DFT results

r2SCAN+rVV10 run on cubic NdB6(111) deposited on cubic YPd3(100), fit 3 finished: interfacial work of separation = 2.72 J m⁻², shortest distance across the interface = 2.09 Å, contact potential across the interface = -0.583 eV